Calculations on CaTiGe2O7 (C2) with MACE-MPA-0 (machine-learned potential) yield a formation energy of -2.50 eV per atom.